Formula	Symmetry	Case	Theory	Remark	Result	measured
Sn4CGe3	Amm2, no. 38	-	r2SCAN	-	density of states within about 0.2 eV of the Fermi level 0.225 states/eV per atom	-
NbIr4Al5	P4/mmm, no. 123	(110) slab, d_slab = 4.2 Å	optB88-vdW	-	density of states within about 0.2 eV of the Fermi level 0.576 states/eV per atom	-
Ta2NbW2V4	C2/m, no. 12	-	r2SCAN	-	density of states within about 0.2 eV of the Fermi level 1.239 states/eV per atom	-
Ti2SiGe	C2/m, no. 12	under biaxial strain of +1% in the (100) plane	LDA	-	density of states within about 0.2 eV of the Fermi level 0.578 states/eV per atom	-
Sn2PbSi5	Cmm2, no. 35	-	r2SCAN	-	density of states within about 0.2 eV of the Fermi level 0.047 states/eV per atom	-
Ta2W	I4/mmm, no. 139	-	PBEsol	-	density of states within about 0.2 eV of the Fermi level 0.911 states/eV per atom; mean Fermi velocity 5.473 10⁵ m/s; shear modulus (Hill average) 66.86 GPa; Young's modulus (Hill average) 183.6 GPa; elastic constant C11 352.2 GPa; elastic constant C12 183.4 GPa	-
Fe3In	Fm-3m, no. 225	-	r2SCAN	-	density of states within about 0.2 eV of the Fermi level 0.912 states/eV per atom; mean Fermi velocity 3.030 10⁵ m/s; spin polarisation near the Fermi level -66.97 %; elastic constant C11 78.64 GPa; elastic constant C12 170.1 GPa; elastic constant C44 29.94 GPa	-
CoNi2InSb	P-6m2, no. 187	-1.5% uniaxial strain parallel to [1-100]	r2SCAN	-	density of states within about 0.2 eV of the Fermi level 0.854 states/eV per atom; energy relative to the unstrained cell 1.487 meV/atom; uniaxial stress, positive in tension -2.172 GPa	-
InSn	C2/m, no. 12	-	r2SCAN	-	density of states within about 0.2 eV of the Fermi level 0.443 states/eV per atom; mean Fermi velocity 13.65 10⁵ m/s	-
PtAg3	R-3m	-	WC	-	density of states within about 0.2 eV of the Fermi level 0.338 states/eV per atom; mean Fermi velocity 9.661 10⁵ m/s	-
V3NbN4	Pmm2, no. 25	-	r2SCAN	-	density of states within about 0.2 eV of the Fermi level 0.123 states/eV per atom	-
Au3Cd	Pm-3m, no. 221	-	optB88-vdW	-	density of states within about 0.2 eV of the Fermi level 0.321 states/eV per atom	-
L12 VPt3	-	under biaxial strain of +2% in the (001) plane	r2SCAN	-	density of states within about 0.2 eV of the Fermi level 0.924 states/eV per atom; spin polarisation near the Fermi level 55.99 %; largest spin moment on one atom 1.652 μB; energy relative to the unstrained cell 11.33 meV/atom; mean in-plane stress, positive in tension 5.895 GPa	unstrained VPt3 (phase not stated): ordered moment = 1 μB (for V, 1.7 K, atomically ordered)
Ca6ZnAl	I4/mmm, no. 139	(100) slab, d_slab = 10.5 Å	PBEsol	-	density of states within about 0.2 eV of the Fermi level 0.863 states/eV per atom	-
In4AsP3	Pm-3m, no. 221	+2% uniaxial strain parallel to [110]	LDA (VWN)	-	density of states within about 0.2 eV of the Fermi level 0.584 states/eV per atom	-
MoAg	Pmma, no. 51	-	mBEEF	-	density of states within about 0.2 eV of the Fermi level 0.764 states/eV per atom; mean Fermi velocity 4.040 10⁵ m/s	-
Ga2AlP2As	P-3m1	on the lattice of In2AlP2As	r2SCAN	-	density of states within about 0.2 eV of the Fermi level 0.448 states/eV per atom; Drude plasma energy (mean over directions) 5.636 eV; Drude plasma energy (in the basal plane) 5.642 eV; Drude plasma energy (along c) 5.624 eV; resistivity times mean free path, ρλ (mean over directions) 12.28 10⁻¹⁶ Ω m²; resistivity times mean free path, ρλ (in the basal plane) 12.23 10⁻¹⁶ Ω m²	-
Ti5Cr	Cmmm	+4.5% shear strain between [001] and [010]	PBEsol	-	density of states within about 0.2 eV of the Fermi level 1.315 states/eV per atom; energy relative to the unstrained cell 4.326 meV/atom; shear stress 2.010 GPa	-
Ir2CuZn4	Cmmm, no. 65	lattice fixed to that of Ir2AuZn4	r2SCAN+SOC	-	density of states within about 0.2 eV of the Fermi level 0.284 states/eV per atom	-
V4Mo5	C2/m, no. 12	(110) slab, d_slab = 11.2 Å	PBEsol	-	density of states within about 0.2 eV of the Fermi level 0.842 states/eV per atom	-
WNbC2	Pmm2, no. 25	-	r2SCAN+SOC	-	density of states within about 0.2 eV of the Fermi level 0.593 states/eV per atom; mean Fermi velocity 3.656 10⁵ m/s	-
TiNbNi2Zn2	P-3m1, no. 164	-	GAM	-	density of states within about 0.2 eV of the Fermi level 0.515 states/eV per atom	-
AuCd5Ga4	R-3m, no. 166	-	r2SCAN	-	density of states within about 0.2 eV of the Fermi level 0.308 states/eV per atom	-
TiMoN2	P-3m1, no. 164	-	optB86b-vdW	-	density of states within about 0.2 eV of the Fermi level 0.301 states/eV per atom	-
FeNi2Au	R-3m, no. 166	under biaxial strain of -0.75% in the (0001) plane	r2SCAN	-	density of states within about 0.2 eV of the Fermi level 0.881 states/eV per atom; mean Fermi velocity 3.756 10⁵ m/s; spin polarisation near the Fermi level -68.24 %; largest spin moment on one atom 3.094 μB	-
HfRuFeGa	F-43m, no. 216	-	PBEsol	-	density of states within about 0.2 eV of the Fermi level 0.992 states/eV per atom; mean Fermi velocity 2.266 10⁵ m/s; spin polarisation near the Fermi level -71.94 %; shear modulus (Hill average) 85.32 GPa; Young's modulus (Hill average) 224.3 GPa; elastic constant C11 296.3 GPa	-
RhCu5	P4/mmm, no. 123	lattice fixed to that of AuCu5	SG4	-	density of states within about 0.2 eV of the Fermi level 0.725 states/eV per atom	-
NbCoNiAl	F-43m, no. 216	at 4.5 GPa	optB86b-vdW	-	density of states within about 0.2 eV of the Fermi level 1.016 states/eV per atom; mean Fermi velocity 2.079 10⁵ m/s; spin polarisation near the Fermi level -19.60 %; largest spin moment on one atom 0.445 μB	-
Li2MgCd	Fm-3m, no. 225	lattice fixed to that of Li2MgIn	HSE12s	-	density of states within about 0.2 eV of the Fermi level 0.329 states/eV per atom; mean Fermi velocity 10.77 10⁵ m/s	-
LaPd2In	R-3m, no. 166	-	LDA+SOC	-	density of states within about 0.2 eV of the Fermi level 0.544 states/eV per atom; mean Fermi velocity 5.442 10⁵ m/s	-
Ta4IrCo	P4/mcc, no. 124	(101) slab, d_slab = 9.8 Å	PBEsol	-	density of states within about 0.2 eV of the Fermi level 0.996 states/eV per atom	-
full-Heusler VRu2Si	-	at 10 GPa	vdW-DF-cx	not the ground state	density of states within about 0.2 eV of the Fermi level 0.872 states/eV per atom; mean Fermi velocity 2.023 10⁵ m/s; spin polarisation near the Fermi level 63.63 %; largest spin moment on one atom 0.701 μB	-